Compound & Space group & Method & Mean linear thermal expansion at 300 K by r2SCAN [10⁻⁶/K] & Mean linear thermal expansion from 300 to 1000 K by r2SCAN [10⁻⁶/K] & Mean Grüneisen parameter at 300 K by r2SCAN & Thermal pressure coefficient at 300 K by r2SCAN [MPa/K] \\
\hline
Al5Co6Mn & #65 & r2SCAN, quasi-harmonic to first order & 9.95 & 11.1 & 1.63 & 5.16 \\